Calculated properties

At the r2SCAN level, CaLa₂B₁₀O₁₉ [C2, monoclinic] shows a rms displacement along one axis at 0 K (Ca) of 0.047 Å, a rms displacement along one axis at 0 K (La) of 0.032 Å, a rms displacement along one axis at 0 K (B) of 0.051 Å and a rms displacement along one axis at 0 K (O) of 0.054 Å.
According to r2SCAN, In₃Ga₄Sn₂ [P1̄, triclinic] has a bulk modulus of 46 GPa.
At the r2SCAN level, Na3UV2S6 [C2/m] shows a mean Bader basin volume (Na) of 9.0 Å³, a mean Bader basin volume (U) of 18.7 Å³, a mean Bader basin volume (V) of 10.9 Å³ and a mean Bader basin volume (S) of 28.3 Å³.
At the r2SCAN level, akimotoite (MgSiO₃) shows a rms displacement at 298 K (Mg, c) of 0.066 Å, a rms displacement at 298 K (Mg, perpendicular to c) of 0.063 Å, a rms displacement at 298 K (Si, c) of 0.054 Å, a rms displacement at 298 K (Si, perpendicular to c) of 0.050 Å, a rms displacement at 298 K (O, c) of 0.062 Å and a rms displacement at 298 K (O, perpendicular to c) of 0.059 Å.
At the r2SCAN+rVV10 level, Cs₂Rb₃TlBr₆ [C2/m, monoclinic] shows an energy above hull of 30 meV/atom, a cohesive energy of 3.08 eV/atom, a density of 4.01 g/cm³ and a formation energy with spin-orbit coupling of -1.791 eV/atom.
According to r2SCAN+rVV10, AgInAl₄Se₈ [C2, monoclinic] has a bulk modulus of 41 GPa.
At the PBEsol+D3(BJ) level, a two-dimensional structure of GaTeSiAs (parallel bilayer, Te-on-Te stacking) shows a binding energy of the two layers of 0.548 J/m².
At the r2SCAN+U level, marokite-type Mn₃O₄ (at a temperature of 600 K) shows a lattice thermal conductivity (a) of 2.4 W/(m K), a lattice thermal conductivity (b) of 2.3 W/(m K) and a lattice thermal conductivity (c) of 2.7 W/(m K).
At the r2SCAN level, MoFeCo₆ [P4/mmm, tetragonal] shows a net magnetic moment of 1.24 μB/atom.
According to HSE06, CaGa₂As₂O₇ [R32, rhombohedral] has an electronic permittivity of 3.05, a refractive index of 1.75, a birefringence of 0.114, a reflectance below the gap of 0.074 and an electronic polarisability of 17.7 Å³ per formula unit.
According to r2SCAN+rVV10, a cubic Ta(110)/tetragonal BaSrTi₂O₆(100) [perovskite (110)] junction has a shortest distance across of 2.08 Å and an interface dipole of 1.28 eV.
According to r2SCAN, Sr₂C₃ [Fdd2, orthorhombic] has a highest phonon frequency of 1755 cm-1, a highest longitudinal phonon frequency at gamma of 1755 cm-1, a mean phonon frequency of 412 cm-1, a Debye temperature of the mean phonon frequency of 790 K, a widest phonon gap of 508 cm-1 and a zero point energy of 76.6 meV/atom.
According to r2SCAN+rVV10, the monolayer ZrSe₃/Al(100) interface (remark: the sheet didn't stay whole) has a unrelaxed work of separation of 1.045 J/m², a spacing of 2.589 Å, a work function of the contact of 4.350 eV and a change of vacuum level on adding the sheet of 0.531 eV.
At the r2SCAN+SOC level, the Nᵢ⁰ defect in TaNbC₂ [P6̄m2, hexagonal] (32-atom supercell) shows a density of states within about 0.4 eV of the Fermi level of 0.328 states/eV per atom.
At the PBEsol level, NiGe [P2₁3, cubic] shows a shear modulus (Hill average) of 39.00 GPa, a Young's modulus (Hill average) of 108.0 GPa, an elastic constant C11 of 196.8 GPa, an elastic constant C12 of 135.6 GPa, an elastic constant C44 of 45.88 GPa and a Poisson's ratio (Hill average) of 0.385.
According to r2SCAN, RhZn₂ [I4₁/amd, tetragonal] has a mean Bader basin volume (Rh) of 17.0 Å³ and a mean Bader basin volume (Zn) of 11.8 Å³.
According to r2SCAN+SOC, hole-type charge carriers in Y₃AgO₆ [P1̄, triclinic] (remark: The undoped crystal's own electrons and holes change the coefficient by 10 μV/K or more up to 10¹⁸ per cm³ at 900 K, and the second set's often at heavier doping and lower temperature too. Those values hang on the gap, and on giving electrons and holes the same relaxation time. r2SCAN usually makes a gap too narrow. HSE06 gives these bands a gap of 2.47 eV) has a Seebeck coefficient at 900 K (doping 1e+18 per cm³) of 787 μV/K, a Seebeck coefficient at 900 K (doping 1e+19 per cm³) of 616 μV/K, a Seebeck coefficient at 900 K (doping 1e+20 per cm³) of 418 μV/K and a Seebeck coefficient at 900 K (doping 1e+21 per cm³) of 222 μV/K.
At the r2SCAN level, TiCuSn₂ [P4/nmm, tetragonal] shows a shear modulus of 39.0 GPa, a Young's modulus of 103 GPa, a Poisson ratio of 0.33, a density of 7.77 g/cm³, a hydrostatic bulk modulus of 98.8 GPa and a universal anisotropy index of 0.20.
At the HSE06 level, GaHfF₅ [C2/c, monoclinic] shows an electronic permittivity of 2.45, a refractive index of 1.56, a birefringence of 0.030, a reflectance below the gap of 0.048 and an electronic polarisability of 9.46 Å³ per formula unit.
At the r2SCAN level, the (101) facet of SrRu₂Ge₂ [I4/mmm, tetragonal] (terminated by a half-occupied layer of Sr over Ru) shows a work function of 3.03 eV.
According to r2SCAN+rVV10, Si₂₄.₁Sr₁₄.₈Al₃.₄O₃₆.₉N₂₀.₈ glass (remark: a learned potential made the glass; this method failed its lab check; its conductivities tend to be low) has a Allen-Feldman thermal conductivity at 300 K of 0.682 W/(m K) and a thermal diffusivity at 300 K of 0.352 mm²/s.
At the r2SCAN level, La3Re2O9 [P-1] shows a mean Bader charge (La) of 2.22 e, a mean Bader charge (Re) of 2.19 e and a mean Bader charge (O) of -1.23 e.
At the HSE06 level, MgIrF₆ [R3̄, rhombohedral] shows a calculated least direct gap of 2.19 eV.
At the r2SCAN+rVV10 level, AlSn₂Ge₂ [I4̄, tetragonal] shows a plasma frequency along a of 3.79 eV, a plasma frequency along b of 3.79 eV, a plasma frequency along c of 4.00 eV and a highest plasma frequency of any direction of 4.00 eV.